Simulation summary

## LiClO4 (lithium perchlorate) (Pnma)
vdW-DF-cx results
unit cell volume (Z = 4): 289.9 Å³

## Sr3CdO4 (Cmmm)
DFT-r2SCAN results
unit cell volume: 256.6 Å³
number of atoms in the cell: 16